With LDA, we obtain for a two-dimensional structure of 2H-WTe2 (3L) a cleavage energy of 0.2 J/m2.
With LDA, we obtain for a two-dimensional structure of TaPtS3Se [Pm] (1-layer slab) a cleavage energy of 0.4 J/m2.
Calculations on a sheet of PbHgSe2 [R3m] (1 layer) with LDA yield a cleavage energy of 0.2 J/m2.
With PBE+D3(BJ), we obtain for a two-dimensional structure of BiSb3Te6 [Cm] (1-layer slab) a cleavage energy of 0.7 J/m2.
With PET-OMAD-S+D3(BJ) (machine-learned potential), we obtain for a two-dimensional structure of In3Se2S [Cm] (2L) a cleavage energy of 0.5 J/m2.
With SevenNet-0+D3(BJ) (machine-learned potential), we obtain for a two-dimensional structure of Zn2PI [R3m] (3L) a cleavage energy of 0.3 J/m2.
With PBE+D3(BJ), we obtain for a two-dimensional structure of ordered In0.75Ga0.25Se0.75S0.25 [Cm] (2L) a cleavage energy of 0.3 J/m2.
With PET-MAD-S 1.6+D3(BJ) (machine-learned potential), we obtain for a two-dimensional structure of Hf2TiSnS8 [Cm] (2L) a cleavage energy of 0.4 J/m2.
With LDA, we obtain for a sheet of TaMoSe4 [Cm] (2 layers) a cleavage energy of 0.4 J/m2.
With PET-MAD-S 1.6+D3(BJ) (machine-learned potential), we obtain for a two-dimensional structure of HfSSe [Cm] (2L) a cleavage energy of 0.3 J/m2.
Calculations on a two-dimensional structure of MoSSe [Pnma] (4L) with r²SCAN+D3(BJ)-ATM yield a cleavage energy of 0.3 J/m2.
With r²SCAN+D3(BJ)-ATM, we obtain for a two-dimensional structure of MoReS4 [Pm] (4L) a cleavage energy of 0.3 J/m2.